Ca4PCl5 [C2/m], -1% uniaxial strain along [100] by PBEsol → min. optical phonon freq. at Γ (imag. as negative) 56.36 cm⁻¹, average high-frequency dielectric constant 3.663, isotropically averaged refractive index n(λ → ∞) 1.914
Sn2Ge4SiC [Fmm2], +2.4% uniaxial strain along [001] by r²SCAN → min. optical phonon freq. at Γ (imag. as negative) 83.87 cm⁻¹
Mg2Sc2Ni [I4/mmm], +2% biaxial strain parallel to (001), zero out-of-plane strain by r²SCAN → min. optical phonon freq. at Γ (imag. as negative) 111.0 cm⁻¹
Ca8SnGeP2 [I4/mmm] by LDA → min. optical phonon freq. at Γ (imag. as negative) 78.45 cm⁻¹
Al4PAs2Sb [P-4m2] by PET-OMat-S (machine-learned potential) → min. optical phonon freq. at Γ (imag. as negative) 65.23 cm⁻¹
Nb4AsP3 [Pmm2] by r²SCAN → min. optical phonon freq. at Γ (imag. as negative) 88.53 cm⁻¹
RhSn2 [Fm-3m], -1% biaxial strain in the (001) plane by r²SCAN → min. optical phonon freq. at Γ (imag. as negative) 135.7 cm⁻¹
K2RhO2F [P-3m1] by optB88-vdW → min. optical phonon freq. at Γ (imag. as negative) 101.9 cm⁻¹
Zn4SSeTe2 [Cm], under uniaxial strain of -3% in the [010] direction by HSE06 → min. optical phonon freq. at Γ (imag. as negative) 49.76 cm⁻¹
CdHgS2 [R3m], at 3 GPa by PET-OMat-S (machine-learned potential) → min. optical phonon freq. at Γ (imag. as negative) 21.86 cm⁻¹
ScZrTaO6 [P42nm], -2.4% biaxial strain parallel to (001) by HSE06 → min. optical phonon freq. at Γ (imag. as negative) 67.23 cm⁻¹
Au2CaSiSe2Te2 [C2] by PET-OMAD-S+D3(BJ) (machine-learned potential) → min. optical phonon freq. at Γ (imag. as negative) 23.49 cm⁻¹
Pt5Ti2Al7 [Cmmm] by EAM (force field) (remark: doubtful: it relaxed to a cell whose proportions differ from the given one's by over 8%) → min. optical phonon freq. at Γ (imag. as negative) 45.86 cm⁻¹
PdZnF6 [R-3] by r²SCAN → min. optical phonon freq. at Γ (imag. as negative) 143.3 cm⁻¹, average lattice thermal conductivity at 300 K 6.887 W m-1 K-1, κ_L (⊥ c, 300 K) 5.957 W m-1 K-1, lattice thermal conductivity κ_L along c at 300 K 8.748 W m-1 K-1, isotopically pure lattice thermal conductivity κ_pure at 300 K, averaged over x, y and z 6.931 W m-1 K-1
Rh2ZnIn [P4/mmm], -1% biaxial strain in the (110) plane by PBEsol → min. optical phonon freq. at Γ (imag. as negative) 131.1 cm⁻¹
CdHg2Se2Te [Cmc21] by Stillinger-Weber (force field) → min. optical phonon freq. at Γ (imag. as negative) 47.73 cm⁻¹
RuAl2 [I4/mmm] by r²SCAN → min. optical phonon freq. at Γ (imag. as negative) 257.4 cm⁻¹
TiZn2 [P-62m] by HSE06 → min. optical phonon freq. at Γ (imag. as negative) 110.6 cm⁻¹
Ti3AuN [Pm-3m], +2% biaxial strain parallel to (001) by r²SCAN → min. optical phonon freq. at Γ (imag. as negative) 125.0 cm⁻¹
Rb2AuI [R-3m] by SevenNet-l3i5 (machine-learned potential) → min. optical phonon freq. at Γ (imag. as negative) 34.43 cm⁻¹
Ta6MoRh [Cmmm] by PET-MAD-S 1.6 (machine-learned potential) → min. optical phonon freq. at Γ (imag. as negative) 95.33 cm⁻¹
CdSn3S4 [P4/mmm] by HSE06 → min. optical phonon freq. at Γ (imag. as negative) -97.10 cm⁻¹
SbSO [I4/mmm], +1% uniaxial strain along [110] by r²SCAN → min. optical phonon freq. at Γ (imag. as negative) -120.9 cm⁻¹
Ti3SnC [Pm-3m] by PBEsol → min. optical phonon freq. at Γ (imag. as negative) 169.9 cm⁻¹